Simulation summary

Within r²SCAN, Pd2Cu5Al [Pbam] is found to have a unit cell volume of 201.8 Å³ and a number of formula units Z of 2. Within r²SCAN, FeAgAl2 [P4/nmm] is found to have a unit cell volume of 1105 Å³ and a number of formula units Z of 20. WPd4 [R-3m, rhombohedral] was studied in OFR2, where its unit cell volume (hexagonal axes, 15 atoms) equals 222.0 Å³. Within PBEsol, LaZnO2 [P4/mmm, tetragonal] is found to have a unit cell volume of 54.19 Å³ and a number of atoms in the cell of 4. LiTi3Al4 [P4/mmm, tetragonal] was studied in PBEsol, where its unit cell volume (8 atoms) equals 124.4 Å³. Within r²SCAN, Ge [P43212] is found to have a unit cell volume (12 atoms) of 250.8 Å³. Within r²SCAN, YSi2N3 [Amm2] is found to have a unit cell volume (48 atoms) of 610.6 Å³. TiSi3 [Cmcm, orthorhombic] was studied in r²SCAN, where its unit cell volume equals 2462 Å³, its number of formula units Z equals 40 and its volume per atom equals 15.39 Å³. NaTePO5 [P-1, triclinic] was studied in r²SCAN, where its unit cell volume equals 210.2 Å³ and its number of formula units Z equals 2. Within r²SCAN, MgCdZn4Te6 [P3m1, trigonal] is found to have a unit cell volume (Z = 1) of 365.8 Å³. SrMn2Nb2O9 [Cmc21, orthorhombic] was studied in PBE+U, where its unit cell volume (56 atoms) equals 753.2 Å³. Ca3WN3 [P63/m, hexagonal] was studied in PET-MAD-S 1.6 (machine-learned potential), where its unit cell volume equals 240.8 Å³ and its number of atoms in the cell equals 14. Within r²SCAN, MgPt8 [I4/mmm, tetragonal] is found to have a unit cell volume of 273.8 Å³ and a number of atoms in the cell of 18. lucabindiite (KAs4O6Cl) was studied in vdW-DF3-opt2, where its unit cell volume equals 212.3 Å³ and its number of formula units Z equals 1. VNO2Cl6 [Cmmm, orthorhombic] was studied in MACE-MPA-0+D3(BJ) (machine-learned potential), where its unit cell volume (Z = 2) equals 502.3 Å³. Within PBEsol, Co12Cu3Pd [P-6m2, hexagonal] is found to have a unit cell volume of 173.1 Å³ and a number of formula units Z of 1.